According to r2SCAN, GeLa2Pt4Zn3 [P-4m2, tetragonal] (remark: elastically unstable) has an elastic modulus c11 of 156 GPa, an elastic modulus c12 of 66.0 GPa, an elastic modulus c13 of 121 GPa, an elastic modulus c33 of 160 GPa, an elastic modulus c44 of 15.8 GPa and an elastic modulus c66 of -23.8 GPa.

According to r²SCAN with spin–orbit coupling, Na2TiSb2Se6 [C2/m] has an energy separation of the spin-split valence bands of 0.00 meV, a valence-band spin-splitting coefficient α of 0.00 eV Å, a spin-orbit-induced spin splitting in the conduction band of 0.00 meV and a coefficient α of the linear-in-k spin splitting in the conduction band of 0.00 eV Å.